Calculated properties

| crystal | space group | case | functional | remark | result |
|---|---|---|---|---|---|
| Mn3O4 | I41/amd | - | r²SCAN+U | - | u_rms,∥c(Mn, 298 K) 0.080 angstrom; √⟨u_⊥c²⟩ of Mn at 298 K 0.070 angstrom; u_rms,∥c(O, 298 K) 0.089 angstrom; √⟨u_⊥c²⟩ of O at 298 K 0.074 angstrom |
| Ag3Ga11 | Cm | - | DFT (r2SCAN) | - | g(E_F) 0.23 per eV per atom |
| ZrAgZn10 | Pmmm | - | DFT (r2SCAN) | - | 450 nm reflectance 62 %; 550 nm reflectance 57 %; 633 nm reflectance 52 %; 650 nm reflectance 51 % |
| CaCuP | P63/mmc | - | optB88-vdW | doubtful: the average over energy may be far from the value at the Fermi level itself, and can even change the other way | DOS within ~0.2 eV of E_F 0.092 states/eV per atom |
| manganese titanate (MnTiO3) | Cmcm | - | r²SCAN+U | - | root-mean-square displacement of oxygen atoms along a at 298 K 0.117 angstrom; rms displacement u_rms of O along [010] at T = 298 K 0.113 angstrom; u_rms,∥c(O, 298 K) 0.114 angstrom |
| LaScZnIn | P42/mmc | - | HISS | - | mean atomic volume 25.5 Å3/atom |
| C6H8O6U | P-1 | - | r²SCAN+rVV10 | - | energy above hull (E_hull) 131 meV per atom; cohesive energy (E_coh) 5.20 eV per atom; D_calc 3.21 g/cm^3; E_form (SOC) -1.012 eV per atom |
| C8H20N4P2S2 | P21/c | - | r²SCAN+rVV10 | - | mean atomic volume 10.1 Å3/atom |
| TiAu2Zn | P4/mmm | - | MACE-MPA-0 (machine-learned potential) | - | mean atomic volume 16.7 Å3/atom |
| cubic Laves phase uranium dialuminide | - | - | DFT (r2SCAN) | - | unscreened plasma energy of the conduction electrons 3.80 eV; lowest plasmon energy 14.95 eV; Q_LSP (−ε′/ε″) at 633 nm 0.14; solar-weighted absorptance of an optically thick sample 36 %; VLT (10 nm film) 17 %; mean imaginary dielectric constant ε₂ due to interband transitions at wavelengths of 800 to 2500 nm 53 |
| CaLaPt4In2 | P-6m2 | (11-20) surface, 9.2 Å thick | DFT (r2SCAN) | doubtful | DOS within ~0.2 eV of E_F 0.405 states/eV per atom |
| Ba4BiTe2Cl | I4/mmm | - | r²SCAN+rVV10 shifted to the HSE06 gap | - | calculated excess of the optical onset over the energy gap 0.06 eV; energy at which direct absorption first reaches 10 per micrometre 2.20 eV; linear absorption coefficient (direct transitions, 589 nm) 9.1 per μm; ideal solar conversion efficiency of a 0.5 micron thick PV cell without phonon-assisted absorption 28.8 % |